Calculated properties

Compound, Space group, System, Method, Remark, Result
Rh3Cu2Sb, No. 164, -, r2SCAN meta-GGA, -, imaginary part of the dielectric constant due to interband transitions at 3 eV 14; imaginary part of the dielectric constant due to interband transitions at 5 eV 6.4
Sr3PdAg2, Pnma, -, r2SCAN meta-GGA, -, 4d orbital population per Pd atom (occupied states) 9.7; centre of gravity of the occupied Pd 4d states with respect to the Fermi energy -2.63 eV; 4d orbital population per Ag atom (occupied states) 9.9; centre of gravity of the occupied Ag 4d states with respect to the Fermi energy -4.93 eV
MgGa2S4 (magnesium thiogallate), No. 111, -, r2SCAN meta-GGA, -, in-plane electron effective mass m*_ab 0.25 m0; electron mass parallel to the c-axis 0.30 m0
La2CuRhO6, No. 2, -, r2SCAN+U, -, Cu local moment 0.68 μB; Rh local moment 0.56 μB
HfCoPdIn, No. 131, -, PBEsol+DMFT, -, largest paramagnetic-state d-shell local moment at long times 0.605 μB; largest instantaneous d-electron local moment 1.513 μB; mass enhancement m*/m 1.898
HgGa4P4Se, R3m, -, r2SCAN meta-GGA, -, Pugh's ductility index (B/G) 1.80; speed of longitudinal sound waves 5.13 km s⁻¹; transverse acoustic velocity 2.90 km s⁻¹; average sound velocity 3.22 km s⁻¹; Debye temperature θ_D 344 K; κ_min 0.78 W/mK
Ca5As5P3, No. 8, -, DFT-LDA, -, "hole conductivity effective mass (directional harmonic mean) 0.477 m0; energy of mixing ΔE_mix (reference states: Ca5P8 and Ca5As8, both in space group C2/m) -23.56 meV atom⁻¹"
Ge3Sn8C, No. 156, -, HSE06 hybrid DFT, -, electronic DOS in a window of about ±0.4 eV centered on the Fermi energy 0.094 states/eV per atom
GeO (germanium monoxide), No. 31, n-type conduction, r2SCAN + SOC, -, maximum S²σ/τ at room temperature 14 ×10¹⁰ W/(m K² s); maximum S²σ/τ at 600 K 34 ×10¹⁰ W/(m K² s); maximum S²σ/τ at 900 K 62 ×10¹⁰ W/(m K² s)
MgY2Co2, No. 71, at a pressure of 1.5 GPa, DFT (PBEsol), -, lowest zone-center optical phonon frequency (negative if imaginary) 127.0 1/cm
RbGeAt3, No. 11, -, r2SCAN+rVV10, -, avg. Bader charge (Rb) 0.83 e; avg. Bader charge (Ge) 0.53 e; avg. Bader charge (At) -0.45 e
CoTa3(PO4)6, No. 1, -, r2SCAN+U, -, formation energy relative to the convex hull 0.0 meV atom⁻¹; mass density 4.09 g/cc; ΔE_f with SOC -2.649 eV/atom
HgZn6Se7, No. 160, -, HSE06 hybrid DFT, -, calculated smallest valence-to-conduction band gap at the same k-point 1.292 eV; hole conductivity effective mass (directional harmonic mean) 0.391 m0; Voigt–Reuss–Hill shear modulus 26.46 GPa; E_Hill 69.18 GPa; C11 99.69 GPa; C12 40.93 GPa
Sr3Zn2Ga, P4/mmm, -, r2SCAN meta-GGA, -, minimum Sr–Ga interatomic distance 3.35 Å; minimum Sr–Zn interatomic distance 3.36 Å
BaAu2In, No. 194, -, r2SCAN meta-GGA, -, V_zz at the Ba nucleus -9.15 ×10²¹ V/m²; quadrupole asymmetry parameter for barium 0.00; abs(C_Q) for Ba 52.2 MHz; highest ν_NQR(Ba) 26.1 MHz; V_zz at the In nucleus 12.6 ×10²¹ V/m²; quadrupole asymmetry parameter for indium 0.00
Sc4Pd3Al, No. 123, -, r2SCAN meta-GGA, -, incompressibility 106 GPa
Ba2In2Sn3, No. 12, -, r2SCAN meta-GGA, -, V/N 33 Å³/atom
TaAl, No. 187, -, PET-OMAD-S (machine-learned potential), -, C44 108.0 GPa; polycrystalline Poisson's ratio ν (Hill average) 0.291; polycrystalline longitudinal sound velocity 5.094 km s⁻¹; transverse acoustic velocity v_T in polycrystalline form 2.767 km s⁻¹; θ_D from the mean sound velocity 359.4 K
Mn3Bi2Sb, P63/mmc, (11-22) surface, r2SCAN meta-GGA, -, electron work function 4.3 eV
CoRhSi4, No. 123, -, PET-OMAD-S (machine-learned potential), -, V/N 14 Å³/atom
D019 WIr3, P63/mmc, -, r2SCAN meta-GGA, -, per-axis rms displacement of W atoms from equilibrium at 0 K 0.025 Å; per-axis rms displacement of Ir atoms from equilibrium at 0 K 0.025 Å
Cs5Cu3I2Cl6, No. 63, -, r2SCAN+rVV10, -, formation energy relative to the convex hull 0.0 meV atom⁻¹; atomization energy per atom 3.29 eV/atom; mass density 4.23 g/cc; ΔE_f with SOC -1.596 eV/atom
La2AuAs2O, C2/m, holes, r2SCAN + SOC, "The undoped crystal's own electrons and holes change the coefficient by 10 μV/K or more up to 10¹⁹ per cm³ at 300 K, up to 10²⁰ at 600 K and up to 10²⁰ at 900 K, and the second set's often at heavier doping and lower temperature too. Those values, of which some even have their sign reversed, hang on the gap, and on giving electrons and holes the same relaxation time. r2SCAN usually makes a gap too narrow. HSE06 gives these bands a gap of 0.27 eV", absolute Seebeck coefficient S(T = 300 K) at doping level N = 1e+18 cm⁻³ 21 μV/K; absolute Seebeck coefficient S(T = 300 K) at doping level N = 1e+19 cm⁻³ 220 μV/K; absolute Seebeck coefficient S(T = 300 K) at doping level N = 1e+20 cm⁻³ 87 μV/K
La2RhIr4B4, No. 69, -, r2SCAN meta-GGA, -, V/N 14 Å³/atom
Y6AgTe3Se2, No. 12, -, r2SCAN+rVV10, -, reflection dip wavelength λ_dip 420 nm; reflectance at the dip minimum 21 %
Np2Rh3Pt3, No. 47, -, r2SCAN meta-GGA, -, ω_p 3.95 eV; RMS Fermi velocity 3.15 ×10⁵ m/s; minimum plasma frequency 3.57 eV; largest principal value of ω_p 4.15 eV
Sc2Ir4AlSi3, No. 115, -, r2SCAN meta-GGA, -, optical absorption per unit volume of a small spherical particle in water between 400 and 700 nm 14 μm²/μm³; optical absorption per unit volume of a small spherical particle in water between 700 and 1350 nm 6.3 μm²/μm³
Hf6CoAl2, P-62m, -, r2SCAN meta-GGA, -, V/N 19 Å³/atom
RbK2Pb2F7, No. 12, -, r2SCAN meta-GGA, -, 4p orbital population per Rb atom (occupied states) 6.0; band center ε_4p − E_VBM of occupied Rb states -9.58 eV; 3p orbital population per K atom (occupied states) 6.0; band center ε_3p − E_VBM of occupied K states -12.23 eV; 6s orbital population per Pb atom (occupied states) 1.8; band center ε_6s − E_VBM of occupied Pb states -4.97 eV
MgCrO4 (magnesium chromate), No. 14, keeping the MgMoO4 lattice, r2SCAN meta-GGA, -, lowest zone-center optical phonon frequency (negative if imaginary) 43.00 1/cm
EuTiO3 (europium titanate), No. 221, -, r2SCAN+D3, -, calculated E_gap 0.0 eV
CaY2Pt3, No. 123, -, r2SCAN meta-GGA, -, N(E_F) 0.46 per eV per atom